DFT results

* orthorhombic Ag2GeO3(100) (Cmc2_1), film thickness 14.5 Å: r2SCAN valence band maximum below the vacuum level 5.85 eV
* monoclinic Cd2Mn3O8(110) (C2/m), top layer O, then O and Cd, from the bulk band edges: r²SCAN+U valence band maximum below the vacuum level 6.48 eV
* 6H-perovskite Ba3InRu2O9(10-10): r2SCAN valence band maximum below the vacuum level 4.13 eV
* CsGaS2-mC16(010) (C2/c): r²SCAN+rVV10 valence band maximum below the vacuum level 4.92 eV
* BeGa2Si2O8 (I41/acd), (100) surface: r2SCAN valence band maximum below the vacuum level 7.88 eV
* MnNiS4, P substituting for S (next to 1 Mn and 2 Ni) in a sheet, 1 in 24: HSE06 (remark: doubtful) valence band maximum below the vacuum level 5.98 eV
* monoclinic Ca4GeN4(10-1) (P2_1/c), top layer Ge, then N, from the bulk band edges: r2SCAN valence band maximum below the vacuum level 4.10 eV
* orthorhombic Rb2PdSe2(001) (Immm), top layer Rb, then PdSe2, from the bulk band edges: HSE06 valence band maximum below the vacuum level 2.71 eV
* rhombohedral HgGaSbTe(11-20) (R3m), film thickness 4.4 Å: LDA valence band maximum below the vacuum level 5.28 eV
* triclinic AlPSe3S(021) (P1), top layer 2 Se, then AlP, from the bulk band edges: HSE06 valence band maximum below the vacuum level 6.85 eV
* cubic Y2Ru2O7(100) (Fd-3m), top layer half a plane of Y2Ru2, then O, from the bulk band edges: r2SCAN valence band maximum below the vacuum level 3.37 eV
* orthorhombic Ba2ZnBi2(010) (Ibam), top layer Ba, then Bi, from the bulk band edges: r²SCAN+rVV10 valence band maximum below the vacuum level 2.98 eV
* rhombohedral InBiSe2(11-20) (R3m), film thickness 4.2 Å: HSE06 valence band maximum below the vacuum level 5.19 eV
* monoclinic Ba5Ru2O9(O2) (C2/c), (001) slab: r2SCAN valence band maximum below the vacuum level 2.86 eV
* monoclinic Sr3Ta2O8(110) (C2/c), top layer SrO2, then O, from the bulk band edges: r2SCAN valence band maximum below the vacuum level 4.87 eV
* triclinic BaRe2O8·H2O(001) (P-1), top layer 2 H, then 2 O, from the bulk band edges: r2SCAN valence band maximum below the vacuum level 7.41 eV
* VP2O7 (Fdd2), (100) surface, ending in O over P, from the bulk band edges: r²SCAN+U valence band maximum below the vacuum level 8.16 eV
* 1T-Sc2CCl2 (P-3m1), (0001) surface: r²SCAN+rVV10 valence band maximum below the vacuum level 6.16 eV
* orthorhombic Sr2YCu2GaO7(310) (Ima2), top layer Cu, then Ga, from the bulk band edges: r2SCAN valence band maximum below the vacuum level 4.35 eV
* monoclinic GaAl4P2Sb3(010) (Cm), film thickness 6.2 Å: r²SCAN+rVV10 valence band maximum below the vacuum level 5.36 eV
* monoclinic LuYO3(11-1) (C2), top layer Lu2YO3, then LuO3, from the bulk band edges: HSE06 valence band maximum below the vacuum level 5.94 eV
* monoclinic Ag2Mg2SeO6(010) (C2/m), top layer AgMg, then 2 O, from the bulk band edges: r2SCAN valence band maximum below the vacuum level 4.32 eV
* pyrochlore Lu2Ge2O7(110): r2SCAN valence band maximum below the vacuum level 6.15 eV
* monoclinic Li2CoGeS4(010) (Pc), top layer LiCoS2, then S, from the bulk band edges: r2SCAN valence band maximum below the vacuum level 5.86 eV